DFT results

Sc3MgAg4 [P4/mmm] by r2SCAN meta-GGA -> calculated E_gap 0.00 eV
SiSn [P-6m2] by WC -> mean atomic volume 26.9 Å³/atom
Ba3Ag2 [R-3], Li on the Ag site (Li_Ag), 1 in 12 by PET-OMAD-S (machine-learned potential) -> substitution energy E_sub 0.55 eV
Sc2NiIrAl4 [Amm2] by r2SCAN meta-GGA -> elastic stiffness constant C11 169 GPa, elastic stiffness constant C12 107 GPa, elastic stiffness constant C13 77.0 GPa, elastic stiffness constant C22 200 GPa, elastic stiffness constant C23 76.2 GPa, elastic stiffness constant C33 189 GPa
AgPdTe [P4/nmm] by r2SCAN meta-GGA -> formation energy per atom -0.19 eV per atom
orthorhombic Y2TiO5 [Pnma] by r2SCAN meta-GGA -> maximum directional lattice thermal conductivity at room temperature from the Boltzmann transport equation with r2SCAN 10.68 W/m·K, relative increase in r²SCAN κ_lat at room temperature on removing phonon-isotope scattering 0.26 %
Zr3CoAl2C [Fd-3m] by r2SCAN meta-GGA -> magnetic moment 0.00 μB/atom
K2Ti(BO3)2 [R-3m] by r2SCAN shifted to the HSE06 gap -> absorption threshold for vertical transitions at α = 1 μm⁻¹ 4.36 eV, calculated E_onset − E_g 0.75 eV, absorption threshold for vertical transitions at α = 10 μm⁻¹ 4.62 eV, direct absorption coefficient at 589 nm 0.00 per μm, limiting efficiency of a 0.5-micrometre-thick solar cell based on the direct absorption spectrum 0.0 %
Sc4AgP [F-43m] by r2SCAN meta-GGA -> average Bader volume per Sc atom 14.4 Å3, average Bader volume per Ag atom 30.7 Å3, average Bader volume per P atom 28.9 Å3
Hg2Cd2ZnSe5 [I-4m2] by r2SCAN+rVV10 -> formation energy per atom -0.54 eV per atom
C5H8NO8PSr2 [P-1] by r2SCAN+rVV10 shifted to the HSE06 gap -> long-wavelength refractive index 1.61, high-frequency dielectric constant 2.59, real refractive index (589 nm) 1.62, birefringence in the long-wavelength limit 0.077, birefringence value (Δn) at λ = 589 nm 0.080, Abbe value 63
gadolinium zirconate [C2/m] by SOGGA (remark: doubtful) -> electron effective mass 1.69 m0
InGaSb2 [P-4m2] by PET-MAD-S 1.6 (machine-learned potential) -> mean atomic volume 31.9 Å³/atom
CaAu4Si2 (110) [Cmmm], top layer Ca, then Au and, on the other side, top layer Au, then Au and Si by r2SCAN meta-GGA -> surface energy averaged over both terminations 0.98 J/m^2, tensile surface stress averaged over both faces and all in-plane directions 1.6 N/m
YMg2Pd5 [I4/mmm] by r2SCAN meta-GGA -> mean Bader charge on yttrium atoms 1.75 e, mean Bader charge on magnesium atoms 1.58 e, mean Bader charge on palladium atoms -0.98 e
Ba3Mg2Sb4 [C2/m] by r2SCAN + spin-orbit coupling (remark: The undoped crystal's own electrons and holes change the coefficient by 10 μV/K or more up to 10²⁰ per cm³ at 300 K, up to 10²⁰ at 600 K and up to 10²⁰ at 900 K, and the second set's often at heavier doping and lower temperature too. Those values, of which some even have their sign reversed, hang on the overlap, and on giving electrons and holes the same relaxation time. r2SCAN can close a real gap. HSE06 gives these bands no gap) -> undoped conductivity-to-relaxation-time ratio in the third most conductive principal direction at room temperature 0.75 ×10¹⁸ per Ω m s, undoped conductivity-to-relaxation-time ratio in the third most conductive principal direction at 600 K 0.96 ×10¹⁸ per Ω m s, undoped conductivity-to-relaxation-time ratio in the third most conductive principal direction at 900 K 1.2 ×10¹⁸ per Ω m s